Within MN15, rubidium indium selenide (RbInSe₂) (space group C2/m) is found to have a calculated energy gap of 2.86 eV. Within r²SCAN, Ba₃BN₃ (space group P4/mmm) (remark: elastically unstable) is found to have a density of 5.23 g/cm³. Within PBEsol, intermetallic YCuZn (space group C2/m) is found to have a wavenumber of the lowest-lying optical phonon at the Brillouin zone centre (negative if imaginary) of 87.63 cm-1, a dimensionless electron–phonon coupling λ_el-ph of 0.492 and a conduction-electron mean free path at 300 K of 4.302 nm. Within r²SCAN, a (110)-oriented surface of AgZnPS₄ (space group Pna2₁) (top layer S, then AgS) is found to have a displacement of surface sulfur atoms away from the middle of the slab of 0.08 Å.